Calculated properties

Calculations on Fe3Co4Rh (P4/mmm) with r2SCAN meta-GGA yield an absorption of a small sphere in water (400 to 700 nm) of 13 μm²/μm³ and an absorption of a small sphere in water (700 to 1350 nm) of 5.0 μm²/μm³. Calculations on Pd3Zn8 (C2/m, No. 12) with r2SCAN meta-GGA yield an absorption of a small sphere in water (400 to 700 nm) of 20 μm²/μm³ and an absorption of a small sphere in water (700 to 1350 nm) of 3.6 μm²/μm³. With r2SCAN meta-GGA, we obtain for Mg2Ir2Ge (Immm) an absorption of a small sphere in water (400 to 700 nm) of 21 μm²/μm³ and an absorption of a small sphere in water (700 to 1350 nm) of 7.5 μm²/μm³. Calculations on MoSb2S (C2/m) with r2SCAN meta-GGA yield an absorption of a small sphere in water (400 to 700 nm) of 9.0 μm²/μm³ and an absorption of a small sphere in water (700 to 1350 nm) of 3.1 μm²/μm³. Calculations on Sr2Pt4SnSb3 (P-4m2) with r2SCAN meta-GGA yield an absorption of a small sphere in water (400 to 700 nm) of 26 μm²/μm³ and an absorption of a small sphere in water (700 to 1350 nm) of 7.4 μm²/μm³. Calculations on La3Rh2PdIn3 (P-62m, No. 189) with r2SCAN meta-GGA yield an absorption of a small sphere in water (400 to 700 nm) of 16 μm²/μm³ and an absorption of a small sphere in water (700 to 1350 nm) of 6.3 μm²/μm³. With r2SCAN meta-GGA, we obtain for NiPdSn (P21/m, No. 11) an absorption of a small sphere in water (400 to 700 nm) of 19 μm²/μm³ and an absorption of a small sphere in water (700 to 1350 nm) of 4.4 μm²/μm³. Calculations on Hf2Ta2AlC3 (P63/mmc, No. 194) with r2SCAN meta-GGA yield an absorption of a small sphere in water (400 to 700 nm) of 12 μm²/μm³ and an absorption of a small sphere in water (700 to 1350 nm) of 3.1 μm²/μm³. With r2SCAN meta-GGA, we obtain for SrCa2RhIn (P4/mmm) an absorption of a small sphere in water (400 to 700 nm) of 27 μm²/μm³ and an absorption of a small sphere in water (700 to 1350 nm) of 11 μm²/μm³. With r2SCAN meta-GGA, we obtain for Rh5Al2Si (Pbam, No. 55) an absorption of a small sphere in water (400 to 700 nm) of 13 μm²/μm³ and an absorption of a small sphere in water (700 to 1350 nm) of 3.9 μm²/μm³. Calculations on MoN (molybdenum mononitride) (P63/mmc, No. 194) with r2SCAN meta-GGA yield an absorption of a small sphere in water (400 to 700 nm) of 20 μm²/μm³ and an absorption of a small sphere in water (700 to 1350 nm) of 2.8 μm²/μm³. With r2SCAN meta-GGA, we obtain for Sr2CuZnGa2 (Ibam) an absorption of a small sphere in water (400 to 700 nm) of 23 μm²/μm³ and an absorption of a small sphere in water (700 to 1350 nm) of 6.4 μm²/μm³. With r2SCAN meta-GGA, we obtain for LaPd5Ag2 (I4/mmm, No. 139) an absorption of a small sphere in water (400 to 700 nm) of 16 μm²/μm³ and an absorption of a small sphere in water (700 to 1350 nm) of 4.2 μm²/μm³. With r2SCAN meta-GGA, we obtain for CaAuZn2Sn (I4mm) an absorption of a small sphere in water (400 to 700 nm) of 16 μm²/μm³ and an absorption of a small sphere in water (700 to 1350 nm) of 7.8 μm²/μm³. With r2SCAN meta-GGA, we obtain for Ta5W5Mo2 (C2/m, No. 12) an absorption of a small sphere in water (400 to 700 nm) of 12 μm²/μm³ and an absorption of a small sphere in water (700 to 1350 nm) of 4.4 μm²/μm³. Calculations on cubic Laves phase NbCo2 with r2SCAN meta-GGA yield an absorption of a small sphere in water (400 to 700 nm) of 10 μm²/μm³ and an absorption of a small sphere in water (700 to 1350 nm) of 3.7 μm²/μm³.